Calculated properties

We ran r²SCAN on Pd8BaO16 [Pc, monoclinic] and found that its magnetic moment per formula unit is 2.0 μB. When HgLi2GeTe4 [I-42m, tetragonal] is calculated with HSE06+D3, the magnetic moment per formula unit is 0.00 μB. We ran r2SCAN+rVV10 on Si4BC4S [P-3m1, trigonal] and found that its magnetic moment per formula unit is 0.00 μB. We ran r²SCAN on ZrMg4 [C2/m, monoclinic] and found that its magnetic moment per formula unit is 0.00 μB. When GaZnON [Pmc21, orthorhombic] is calculated with r²SCAN, the magnetic moment per formula unit is 0.00 μB. We ran r²SCAN on RhSiP [Pmn21, orthorhombic] and found that its magnetic moment per formula unit is 0.00 μB. When Al4GeO8 [C2/m, monoclinic] is calculated with PBE0, the magnetic moment per formula unit is 0.00 μB. When In5LiNa2K2O10 [R-3m, rhombohedral] is calculated with r²SCAN, the magnetic moment per formula unit is 0.00 μB. When Tl5YS4 [R3m] is calculated with r2SCAN+rVV10, the magnetic moment per formula unit is 0.00 μB. When Au2CoSn [P4/mmm] is calculated with PBEsol (remark: another spin order may be lower), the magnetic moment per formula unit is 1.53 μB. We ran r²SCAN on SmScB2O6 [R-3, rhombohedral] (remark: 4f moments left out) and found that its magnetic moment per formula unit is 0.00 μB. We ran r²SCAN on Cu4AgNiCo6 [Cm, monoclinic] (remark: another spin order may be lower) and found that its magnetic moment per formula unit is 11.85 μB.